First-principles data

According to r2SCAN, Mg8PtAg2 in C2/m has an imaginary part of the dielectric constant due to interband transitions at 0.5 eV of 121, an imaginary part of the dielectric constant due to interband transitions at 0.75 eV of 53, an imaginary part of the dielectric constant due to interband transitions at 1 eV of 29, an imaginary part of the dielectric constant due to interband transitions at 1.25 eV of 19, an imaginary part of the dielectric constant due to interband transitions at 1.5 eV of 16 and an imaginary part of the dielectric constant due to interband transitions at 2 eV of 20. According to r2SCAN, YCu4ZnGa2 in R-3m has an imaginary part of the dielectric constant due to interband transitions at 3 eV of 9.3 and an imaginary part of the dielectric constant due to interband transitions at 5 eV of 6.0. According to r2SCAN, ZnGa4Al in C2/c has an imaginary part of the dielectric constant due to interband transitions at 0.5 eV of 183, an imaginary part of the dielectric constant due to interband transitions at 0.75 eV of 100, an imaginary part of the dielectric constant due to interband transitions at 1 eV of 65, an imaginary part of the dielectric constant due to interband transitions at 1.25 eV of 52, an imaginary part of the dielectric constant due to interband transitions at 1.5 eV of 46 and an imaginary part of the dielectric constant due to interband transitions at 2 eV of 25. At the r2SCAN level, Sr2Au3Bi in Fmmm shows an imaginary part of the dielectric constant due to interband transitions at 3 eV of 9.2 and an imaginary part of the dielectric constant due to interband transitions at 5 eV of 5.7. At the r2SCAN+rVV10 level, TiTeSe in P3m1 shows an imaginary part of the dielectric constant due to interband transitions at 0.5 eV of 3.8, an imaginary part of the dielectric constant due to interband transitions at 0.75 eV of 21, an imaginary part of the dielectric constant due to interband transitions at 1 eV of 27, an imaginary part of the dielectric constant due to interband transitions at 1.25 eV of 29, an imaginary part of the dielectric constant due to interband transitions at 1.5 eV of 13 and an imaginary part of the dielectric constant due to interband transitions at 2 eV of 7.8. At the r2SCAN level, La4Pd2Au5 in P2/m shows an imaginary part of the dielectric constant due to interband transitions at 0.5 eV of 68, an imaginary part of the dielectric constant due to interband transitions at 0.75 eV of 46, an imaginary part of the dielectric constant due to interband transitions at 1 eV of 30, an imaginary part of the dielectric constant due to interband transitions at 1.25 eV of 21, an imaginary part of the dielectric constant due to interband transitions at 1.5 eV of 16 and an imaginary part of the dielectric constant due to interband transitions at 2 eV of 11. At the r2SCAN level, LaNi4Al in P-6m2 shows an imaginary part of the dielectric constant due to interband transitions at 0.5 eV of 72, an imaginary part of the dielectric constant due to interband transitions at 0.75 eV of 64, an imaginary part of the dielectric constant due to interband transitions at 1 eV of 45, an imaginary part of the dielectric constant due to interband transitions at 1.25 eV of 32, an imaginary part of the dielectric constant due to interband transitions at 1.5 eV of 31 and an imaginary part of the dielectric constant due to interband transitions at 2 eV of 20. According to r2SCAN, Ba2ZrO3 in Immm has an imaginary part of the dielectric constant due to interband transitions at 3 eV of 2.7 and an imaginary part of the dielectric constant due to interband transitions at 5 eV of 3.0. At the r2SCAN level, Sc4PbC2S in P-6m2 shows an imaginary part of the dielectric constant due to interband transitions at 3 eV of 9.1 and an imaginary part of the dielectric constant due to interband transitions at 5 eV of 7.8. According to r2SCAN, MgIn2Al in I-4m2 has an imaginary part of the dielectric constant due to interband transitions at 3 eV of 4.9 and an imaginary part of the dielectric constant due to interband transitions at 5 eV of 0.89. According to r2SCAN, CuPd5Se8 in F-43m has an imaginary part of the dielectric constant due to interband transitions at 3 eV of 9.0 and an imaginary part of the dielectric constant due to interband transitions at 5 eV of 4.4. At the r2SCAN level, Rh4Pt2In2B in I4/mmm shows an imaginary part of the dielectric constant due to interband transitions at 3 eV of 12 and an imaginary part of the dielectric constant due to interband transitions at 5 eV of 7.8. At the r2SCAN level, Cs2Au2Tl in C2/c shows an imaginary part of the dielectric constant due to interband transitions at 3 eV of 4.3 and an imaginary part of the dielectric constant due to interband transitions at 5 eV of 4.0. According to r2SCAN, Ca2ZnGe3 in P63/mmc has an imaginary part of the dielectric constant due to interband transitions at 0.5 eV of 9.0, an imaginary part of the dielectric constant due to interband transitions at 0.75 eV of 6.5, an imaginary part of the dielectric constant due to interband transitions at 1 eV of 7.1, an imaginary part of the dielectric constant due to interband transitions at 1.25 eV of 9.8, an imaginary part of the dielectric constant due to interband transitions at 1.5 eV of 12 and an imaginary part of the dielectric constant due to interband transitions at 2 eV of 20. According to r2SCAN, TaNbGe in Pnma has an imaginary part of the dielectric constant due to interband transitions at 0.5 eV of 63, an imaginary part of the dielectric constant due to interband transitions at 0.75 eV of 48, an imaginary part of the dielectric constant due to interband transitions at 1 eV of 39, an imaginary part of the dielectric constant due to interband transitions at 1.25 eV of 35, an imaginary part of the dielectric constant due to interband transitions at 1.5 eV of 29 and an imaginary part of the dielectric constant due to interband transitions at 2 eV of 24. According to r2SCAN, Mo2Rh5Pt in Amm2 has an imaginary part of the dielectric constant due to interband transitions at 3 eV of 33 and an imaginary part of the dielectric constant due to interband transitions at 5 eV of 8.2. At the r2SCAN+rVV10 level, Sr2LaTe3 in P-3m1 shows an imaginary part of the dielectric constant due to interband transitions at 3 eV of 2.4 and an imaginary part of the dielectric constant due to interband transitions at 5 eV of 7.4. According to r2SCAN, PdBe4Al in F-43m has an imaginary part of the dielectric constant due to interband transitions at 0.5 eV of 0.00, an imaginary part of the dielectric constant due to interband transitions at 0.75 eV of 0.00, an imaginary part of the dielectric constant due to interband transitions at 1 eV of 1.3, an imaginary part of the dielectric constant due to interband transitions at 1.25 eV of 6.7, an imaginary part of the dielectric constant due to interband transitions at 1.5 eV of 7.4 and an imaginary part of the dielectric constant due to interband transitions at 2 eV of 9.8. At the r2SCAN level, Fe2Co4GaSi in R-3m shows an imaginary part of the dielectric constant due to interband transitions at 0.5 eV of 18, an imaginary part of the dielectric constant due to interband transitions at 0.75 eV of 5.7, an imaginary part of the dielectric constant due to interband transitions at 1 eV of 2.4, an imaginary part of the dielectric constant due to interband transitions at 1.25 eV of 2.1, an imaginary part of the dielectric constant due to interband transitions at 1.5 eV of 11 and an imaginary part of the dielectric constant due to interband transitions at 2 eV of 32. According to r2SCAN, Pt2AlCrO8 in Immm has an imaginary part of the dielectric constant due to interband transitions at 3 eV of 4.0 and an imaginary part of the dielectric constant due to interband transitions at 5 eV of 6.1. At the r2SCAN level, IrPdZnGa in F-43m shows an imaginary part of the dielectric constant due to interband transitions at 0.5 eV of 46, an imaginary part of the dielectric constant due to interband transitions at 0.75 eV of 29, an imaginary part of the dielectric constant due to interband transitions at 1 eV of 20, an imaginary part of the dielectric constant due to interband transitions at 1.25 eV of 16, an imaginary part of the dielectric constant due to interband transitions at 1.5 eV of 15 and an imaginary part of the dielectric constant due to interband transitions at 2 eV of 13. According to r2SCAN, Sc3NbN4 in Cmmm has an imaginary part of the dielectric constant due to interband transitions at 3 eV of 3.7 and an imaginary part of the dielectric constant due to interband transitions at 5 eV of 5.7. According to r2SCAN, Ba3Pd4Si4 in Immm has an imaginary part of the dielectric constant due to interband transitions at 0.5 eV of 37, an imaginary part of the dielectric constant due to interband transitions at 0.75 eV of 30, an imaginary part of the dielectric constant due to interband transitions at 1 eV of 43, an imaginary part of the dielectric constant due to interband transitions at 1.25 eV of 24, an imaginary part of the dielectric constant due to interband transitions at 1.5 eV of 16 and an imaginary part of the dielectric constant due to interband transitions at 2 eV of 9.5. According to r2SCAN, RhIr5 in P4/mmm has an imaginary part of the dielectric constant due to interband transitions at 0.5 eV of 91, an imaginary part of the dielectric constant due to interband transitions at 0.75 eV of 65, an imaginary part of the dielectric constant due to interband transitions at 1 eV of 47, an imaginary part of the dielectric constant due to interband transitions at 1.25 eV of 38, an imaginary part of the dielectric constant due to interband transitions at 1.5 eV of 37 and an imaginary part of the dielectric constant due to interband transitions at 2 eV of 36.